DFT results

crystal, space group, theory, result
orthorhombic Pt7Co2, "Fmmm, No. 69", DFT-r2SCAN, energy above hull 0.0 meV/atom; cohesive energy 5.59 eV/atom; states at Fermi level 0.80 per eV per atom; unenhanced Sommerfeld coefficient 16.92 mJ/(mol K²); density 18.84 g/cm³; formation energy with spin-orbit coupling -0.106 eV/atom
hexagonal PuHS, "P-6m2, No. 187", DFT-r2SCAN, energy above hull 14 meV/atom; cohesive energy 4.39 eV/atom; states at Fermi level 0.17 per eV per atom; unenhanced Sommerfeld coefficient 1.23 mJ/(mol K²); density 9.47 g/cm³; formation energy with spin-orbit coupling -1.542 eV/atom
orthorhombic CrMnCdS4, "Imma, No. 74", DFT-r2SCAN, energy above hull 30 meV/atom; cohesive energy 3.72 eV/atom; states at Fermi level 0.26 per eV per atom; unenhanced Sommerfeld coefficient 4.34 mJ/(mol K²); density 4.17 g/cm³
hexagonal TiHfSc, "P-6m2, No. 187", DFT-r2SCAN, energy above hull 68 meV/atom; cohesive energy 4.97 eV/atom; states at Fermi level 0.83 per eV per atom; unenhanced Sommerfeld coefficient 5.88 mJ/(mol K²); density 7.19 g/cm³; formation energy with spin-orbit coupling 0.055 eV/atom
orthorhombic Fe2Mg3Y2, "Cmmm, No. 65", DFT-r2SCAN, energy above hull 113 meV/atom; cohesive energy 3.21 eV/atom; states at Fermi level 0.58 per eV per atom; unenhanced Sommerfeld coefficient 9.66 mJ/(mol K²); density 3.81 g/cm³
tetragonal GaMgAg2Te4, "I-4, No. 82", r2SCAN+rVV10, energy above hull 78 meV/atom; cohesive energy 3.00 eV/atom; states at Fermi level 0.70 per eV per atom; unenhanced Sommerfeld coefficient 13.20 mJ/(mol K²); density 5.47 g/cm³; formation energy with spin-orbit coupling -0.351 eV/atom
LaZrAsO, P4/nmm, DFT-r2SCAN, energy above hull 144 meV/atom; cohesive energy 6.07 eV/atom; states at Fermi level 0.51 per eV per atom; unenhanced Sommerfeld coefficient 4.80 mJ/(mol K²); density 6.28 g/cm³
tetragonal GaRh5Ca2Si2, "P4/mbm, No. 127", DFT-r2SCAN, energy above hull 24 meV/atom; cohesive energy 5.20 eV/atom; states at Fermi level 0.26 per eV per atom; unenhanced Sommerfeld coefficient 6.1 mJ/(mol K²); density 7.60 g/cm³
tetragonal Sn5GaIn, "P4/mmm, No. 123", DFT-r2SCAN, energy above hull 192 meV/atom; cohesive energy 2.88 eV/atom; states at Fermi level 0.49 per eV per atom; unenhanced Sommerfeld coefficient 8.12 mJ/(mol K²); density 6.89 g/cm³; formation energy with spin-orbit coupling 0.196 eV/atom
rhombohedral GaCu2Pd4Y, "R-3m, No. 166", DFT-r2SCAN, energy above hull 101 meV/atom; cohesive energy 4.42 eV/atom; states at Fermi level 0.45 per eV per atom; unenhanced Sommerfeld coefficient 8.48 mJ/(mol K²); density 9.58 g/cm³
tetragonal BiPd4BaAs2, "P4/mmm, No. 123", DFT-r2SCAN, energy above hull 90 meV/atom; cohesive energy 3.88 eV/atom; states at Fermi level 0.53 per eV per atom; unenhanced Sommerfeld coefficient 10.00 mJ/(mol K²); density 8.57 g/cm³; formation energy with spin-orbit coupling -0.546 eV/atom
Cu2Au8Sn, Cmmm, DFT-r2SCAN, energy above hull 71 meV/atom; cohesive energy 3.47 eV/atom; states at Fermi level 0.29 per eV per atom; unenhanced Sommerfeld coefficient 7.5 mJ/(mol K²); density 15.74 g/cm³; formation energy with spin-orbit coupling 0.023 eV/atom
tetragonal CuW4Ta5, "P4/mmm, No. 123", DFT-r2SCAN, energy above hull 51 meV/atom; cohesive energy 7.59 eV/atom; states at Fermi level 0.85 per eV per atom; unenhanced Sommerfeld coefficient 20.0 mJ/(mol K²); density 17.17 g/cm³; formation energy with spin-orbit coupling -0.036 eV/atom
hexagonal niobium(II) sulfide (NbS), "P-6m2, No. 187", DFT-r2SCAN, energy above hull 83 meV/atom; cohesive energy 5.76 eV/atom; states at Fermi level 0.63 per eV per atom; unenhanced Sommerfeld coefficient 2.98 mJ/(mol K²); density 6.64 g/cm³
Ba5La3Ga4O16, P1, DFT-r2SCAN, energy above hull 38 meV/atom; cohesive energy 5.65 eV/atom; states at Fermi level 0.43 per eV per atom; unenhanced Sommerfeld coefficient 28.6 mJ/(mol K²); density 6.13 g/cm³
Rh3In2Ga, Cmmm, DFT-r2SCAN, energy above hull 27 meV/atom; cohesive energy 4.56 eV/atom; states at Fermi level 0.31 per eV per atom; unenhanced Sommerfeld coefficient 4.44 mJ/(mol K²); density 10.85 g/cm³